Calculations on As2 Cu1 O7 Sc1 in #5 with r2SCAN meta-GGA yield an electron Fröhlich coupling constant of 1.98, a polaron binding energy for electrons of 101 meV, a conduction-band polaron mass of 0.69 m₀ and a mean longitudinal optical phonon energy of 49 meV.
With r2SCAN meta-GGA, we obtain for the (111) surface of MnGa3 in P42/mnm (ending in Ga over 2 Ga) a work function Φ of 4.31 eV.
With r2SCAN with spin–orbit coupling, we obtain for electrons in CaNbVO6 in P-31c (remark: The electrons are so heavy that they may hop rather than move in bands, which the calculation assumes) a thermoelectric power at 900 K and a carrier density of 1e+18 cm⁻³ of -868 uV/K, a thermoelectric power at 900 K and a carrier density of 1e+19 cm⁻³ of -669 uV/K, a thermoelectric power at 900 K and a carrier density of 1e+20 cm⁻³ of -471 uV/K and a thermoelectric power at 900 K and a carrier density of 1e+21 cm⁻³ of -271 uV/K.
Calculations on F8 K2 Ti1 in #12 with r2SCAN meta-GGA yield a smallest fluorine–fluorine separation d_min of 1.41 Å, a Ti–F nearest-neighbor distance of 1.86 Å and a K–F nearest-neighbor distance of 2.63 Å.